PBE, from the Fermi surface run on Th3Pd3Au [No. 148] finished: mean plasma frequency = 2.21 eV
r²SCAN+rVV10, from the Fermi surface run on Pt5Bi4Te2 [No. 164] finished: mean plasma frequency = 4.62 eV
r²SCAN+rVV10, from the Fermi surface run on Ni2SbTe2 [No. 164] finished: mean plasma frequency = 4.43 eV
r²SCAN+rVV10, from the Fermi surface run on SrSnP [No. 129] finished: mean plasma frequency = 4.15 eV
r²SCAN+rVV10, from the Fermi surface run on Li3Zn2Si2 [No. 156] finished: mean plasma frequency = 4.33 eV
r²SCAN, from the Fermi surface run on LiW4O8 [No. 81] finished: mean plasma frequency = 4.20 eV
r²SCAN+rVV10, from the Fermi surface run on Cs3Zr4Se8 [No. 6] finished: mean plasma frequency = 2.22 eV
r²SCAN, from the Fermi surface run on SrPdBi [No. 62] finished: mean plasma frequency = 3.16 eV
r²SCAN, from the Fermi surface run on K4Au7Ge2 [No. 166] finished: mean plasma frequency = 2.58 eV
r²SCAN+rVV10, from the Fermi surface run on Zr3Ge [I-42m] finished: mean plasma frequency = 1.70 eV
r²SCAN, from the Fermi surface run on Ti3O4 [I4/mmm] finished: mean plasma frequency = 6.00 eV
PBEsol, from the Fermi surface run on Sc5Zr3In4N4 [No. 156] finished: mean plasma frequency = 3.67 eV
r²SCAN+rVV10, from the Fermi surface run on LiZr5Te4 [No. 82] finished: mean plasma frequency = 2.28 eV
r²SCAN, from the Fermi surface run on Y5Pt4 [No. 92] finished: mean plasma frequency = 1.63 eV
r²SCAN, from the Fermi surface run on ZrTc2 [P63/mmc] finished: mean plasma frequency = 3.89 eV
r²SCAN, from the Fermi surface run on Re2C [No. 194] finished: mean plasma frequency = 6.25 eV
r²SCAN+rVV10, from the Fermi surface run on Li2ZnSi [No. 194] finished: mean plasma frequency = 3.02 eV
r²SCAN+rVV10, from the Fermi surface run on Y7Ru2N4 [No. 139] finished: mean plasma frequency = 3.46 eV
r²SCAN+rVV10, from the Fermi surface run on LuRhSn [P-62m] finished: mean plasma frequency = 3.64 eV
PBEsol, from the Fermi surface run on AuTh2N2 [No. 139] finished: mean plasma frequency = 3.37 eV
r²SCAN, from the Fermi surface run on BaMgGa3 [No. 119] finished: mean plasma frequency = 4.05 eV
r²SCAN+rVV10, from the Fermi surface run on La5Ge3 [No. 193] finished: mean plasma frequency = 1.76 eV
r²SCAN, from the Fermi surface run on Y2Cu2Cd [Cmmm] finished: mean plasma frequency = 4.48 eV
r²SCAN, from the Fermi surface run on Zr2HI3Br3 [No. 38] finished: mean plasma frequency = 1.70 eV
r²SCAN, from the Fermi surface run on TaNiPt2 [P21] finished: mean plasma frequency = 2.53 eV
r²SCAN+rVV10, from the Fermi surface run on KCu4P2 [No. 194] finished: mean plasma frequency = 4.12 eV
r²SCAN, from the Fermi surface run on TiTaSe4 [No. 10] finished: mean plasma frequency = 3.54 eV
r²SCAN, from the Fermi surface run on MnFe7 [R-3m] finished: mean plasma frequency = 5.16 eV
r²SCAN, from the Fermi surface run on LaMnCuGe2 [No. 129] finished: mean plasma frequency = 2.18 eV
r²SCAN+rVV10, from the Fermi surface run on Li2PdPt [No. 58] finished: mean plasma frequency = 6.48 eV
r²SCAN+rVV10, from the Fermi surface run on Ti2In12N [No. 164] finished: mean plasma frequency = 6.03 eV
PBE, from the Fermi surface run on Nb2BP [P63/mmc] finished: mean plasma frequency = 3.36 eV